Computed values

We ran DFT-PBEsol on rhombohedral chromium tin carbide (Cr$_2$SnC) (R3m, rhombohedral) and found that its elastic stiffness coefficient c$_{12}$ is 93.17 GPa, its elastic stiffness coefficient c$_{13}$ is 113.4 GPa, its elastic stiffness coefficient c$_{33}$ is 286.0 GPa, its elastic stiffness coefficient c$_{44}$ is 52.45 GPa, its largest single-site spin moment (m$_{max}$) is 0.958 μ_B and its polycrystalline Poisson's ratio ν (Hill average) is 0.326.